Calculated properties

| Crystal | Symmetry | Functional | Result |
|---|---|---|---|
| Li2SrThSe4 | P2/m | r2SCAN+rVV10 | hull distance 62 meV/atom; cohesive energy 4.64 eV/atom; density 5.31 g cm⁻³; E_form (SOC) -1.844 eV/atom |
| PdGeSe3 | C2/m | r2SCAN+rVV10 | hull distance 0.0 meV/atom; cohesive energy 3.67 eV/atom; density 5.65 g cm⁻³ |
| YScPd2Sb2 | Pm | r²SCAN | hull distance 11 meV/atom; cohesive energy 4.75 eV/atom; density 7.26 g cm⁻³; E_form (SOC) -1.178 eV/atom |
| V3Fe2CuO12 | P-1 | r2SCAN+U | hull distance 66 meV/atom; density 3.70 g cm⁻³ |
| Zr2LiN3 | Immm | r²SCAN | hull distance 0.0 meV/atom; cohesive energy 6.26 eV/atom; density 5.47 g cm⁻³ |
| C12H24AgI3S6 | C2/m | r2SCAN+rVV10 | hull distance 60 meV/atom; cohesive energy 3.91 eV/atom; density 2.55 g cm⁻³; E_form (SOC) -0.118 eV/atom |
| Na2AgSnCl8 | P-1 | r2SCAN+rVV10 | hull distance 47 meV/atom; cohesive energy 2.96 eV/atom; density 3.08 g cm⁻³; E_form (SOC) -1.343 eV/atom |
| Sr2YMnS5 | Cmc21 | r²SCAN | hull distance 60 meV/atom; cohesive energy 4.83 eV/atom; density 3.70 g cm⁻³ |
| ReBrCl6 | C2/c | r2SCAN+rVV10 | hull distance 47 meV/atom; cohesive energy 2.83 eV/atom; density 3.75 g cm⁻³; E_form (SOC) -0.658 eV/atom |
| Sr4SnO6 | R-3c | r²SCAN | hull distance 25 meV/atom; cohesive energy 5.24 eV/atom; density 5.51 g cm⁻³; E_form (SOC) -2.737 eV/atom |
| CrCuO4 | Imma | r2SCAN+rVV10 | hull distance 46 meV/atom; cohesive energy 4.64 eV/atom; density 4.31 g cm⁻³ |
| V2NpRbO8 | C2/m | r²SCAN | hull distance 21 meV/atom; cohesive energy 5.85 eV/atom; density 4.10 g cm⁻³; E_form (SOC) -2.763 eV/atom |
| Ca3Si2As4 | C2/c | r²SCAN | hull distance 9 meV/atom; cohesive energy 3.99 eV/atom; density 3.65 g cm⁻³ |
| CuKSe | Cmcm | r2SCAN+rVV10 | hull distance 29 meV/atom; cohesive energy 3.37 eV/atom; density 3.48 g cm⁻³ |
| ZnCdSe2 | P-4m2 | r2SCAN+rVV10 | hull distance 14 meV/atom; cohesive energy 2.87 eV/atom; density 5.52 g cm⁻³ |
| Fr4AgBr3 | Cmmm | r2SCAN+rVV10 | hull distance 115 meV/atom; density 5.07 g cm⁻³; E_form (SOC) -1.381 eV/atom |